Calculated properties

Crystal, Space group, Method, Remark, Net magnetic moment [μB per atom]
hexagonal Ni3Cs2As3, "P-6m2, No. 187", r2SCAN+rVV10, -, 0.0
hexagonal SrRa2I6, "P-62m, No. 189", r2SCAN+rVV10, -, 0.0
orthorhombic TaNiTe2, "Pmna, No. 53", r2SCAN, -, 0.0
tetragonal SnAlNaSe4, "I-4, No. 82", r2SCAN+rVV10, -, 0.0
Ho3Mg3RhAu2, P-62m, r2SCAN, 4f moments left out, 0.0
tetragonal Pb6UY, "P4/mmm, No. 123", r2SCAN, -, 0.0
tetragonal GaCsSe2, "I-4m2, No. 119", r2SCAN+rVV10, -, 0.0
triclinic ReVCl6, "P-1, No. 2", r2SCAN+U+rVV10, -, 0.0